Calculated properties

Task: estimate the r2SCAN result for the Zr-W-In compound Zr2WIn [P4/mmm, #123].
Answer: Zr-site Vzz 2.40 ×10²¹ V/m², electric field gradient asymmetry η at the zirconium nucleus 0.00, Zr quadrupolar coupling magnitude 10.2 MHz, highest ν_NQR(Zr) 3.07 MHz, W-site Vzz 22.4 ×10²¹ V/m² and electric field gradient asymmetry η at the tungsten nucleus 0.00

Q: What does r2SCAN give for the Zr-Ir-In compound Zr12IrIn3 [P4/mmm, #123]?
A: The total DOS at the Fermi energy calculated with SOC is 0.95 per eV per atom.

Q: What does r2SCAN + spin-orbit coupling give for Zn2Sr2Sb2O [P63/mmc, #194]?
A: The VB spin splitting is 0.00 meV, the k-linear spin-splitting coefficient of the valence band is 0.00 eV Å, the CB spin splitting is 0.00 meV and the spin-splitting parameter α of the conduction band is 0.00 eV Å.

Q: What does r2SCAN give for a (010)-oriented surface of zirconium tantalum carbide Zr2TaC2 [C2/c, #15]?
A: The WF is 2.64 eV.

Q: What does r2SCAN give for the Mn-Pd-Ga compound MnPd5Ga [P4/mmm, #123]?
A: The partial DOS of Mn 3d states at EF per eV and Mn atom is 0.23, the partial DOS of Pd 4d states at EF per eV and Pd atom is 0.38, the partial DOS of Ga 4s states at EF per eV and Ga atom is 0.074 and the partial DOS of Ga 4p states at EF per eV and Ga atom is 0.31.

Q: What does PET-OMAD-S (machine-learned potential) give for Zn3CdS3Te [Cm, #8] (uniaxial ε_[100] = +3%, ε⊥ = 0)?
A: The min. optical phonon freq. at Γ (imag. as negative) is 39.70 1/cm.

Q: What does r2SCAN+rVV10 give for Pt2GeO6 [C2/m] (at 300 K)?
A: The median group velocity of heat-carrying phonons along the direction of lowest thermal conductivity is 1.3 km s⁻¹ and the τ_median of heat carriers along the axis of smallest κ is 51 ps.

Task: estimate the r2SCAN result for the palladium nickel germanide PdNi2Ge4 [R-3m, #166] ((0001) plane strained biaxially by +4.5%).
Answer: min. optical phonon freq. at Γ (imag. as negative) 50.84 1/cm

Task: estimate the r2SCAN result for the Pd-Au-Sn compound PdAuSn4 [P4/mmm, #123].
Answer: mean atoms-in-molecules (AIM) basin volume for Pd 21.4 Å^3, mean atoms-in-molecules (AIM) basin volume for Au 25.4 Å^3 and mean atoms-in-molecules (AIM) basin volume for Sn 24.4 Å^3

Q: What does r2SCAN give for Mn5Co4Ru [P4/mmm]?
A: The second-order elastic constant C11 is 319 GPa, the second-order elastic constant C12 is 143 GPa, the second-order elastic constant C13 is 148 GPa, the second-order elastic constant C33 is 287 GPa, the second-order elastic constant C44 is 141 GPa and the second-order elastic constant C66 is 138 GPa.

Q: What does r2SCAN+rVV10 give for amorphous GeSbSe (atomic ratio Ge:Sb:Se = 17:27:56) (remark: a learned potential made the glass)?
A: The harmonic heat capacity at 100 K is 0.206 kJ/(kg K), the harmonic heat capacity at 150 K is 0.239 kJ/(kg K), the harmonic heat capacity at 200 K is 0.255 kJ/(kg K), the harmonic heat capacity at 250 K is 0.263 kJ/(kg K), the harmonic heat capacity at 300 K is 0.267 kJ/(kg K) and the harmonic heat capacity at 400 K is 0.272 kJ/(kg K).

Task: estimate the r2SCAN+rVV10 result for a (31-1)-oriented surface of Ba2Sb2O2Se3 [C2/m, #12] (O termination above Se).
Answer: displacement of surface oxygen atoms away from the middle of the slab -0.04 Å

Q: What does r2SCAN give for the radium lanthanum iron sulfide RaLa2FeS5 [I4/mcm, #140]?
A: The electron effective mass for density of states calculations is 6.1 mₑ, the NC (300 K) is 3.8e+20 cm⁻³, the energy separation to the next conduction band of the same spin is 0.00 eV, the hole effective mass mh* is 2.6 mₑ, the valence-band density-of-states effective mass is 5.9 mₑ and the 300 K effective density of valence-band states NV is 3.6e+20 cm⁻³.

Task: estimate the r2SCAN+rVV10 result for Nd4S3Br6 [C2/c] (at 300 K).
Answer: median free path ℓ of the phonons that carry heat 1.8 nm, median vg of heat-carrying phonons 1.2 km s⁻¹ and median lifetime of the phonons responsible for heat conduction 1.9 ps

Q: What does PBEsol give for LaBrClI [Pm, #6] (1/1 superlattice)?
A: The heat of formation is -2.16 eV/atom.

Task: estimate the r2SCAN result for the Sc-Hf-Ru compound ScHfRu2 [Fm-3m, #225].
Answer: second-order elastic constant C11 349 GPa, second-order elastic constant C12 102 GPa and second-order elastic constant C44 70.3 GPa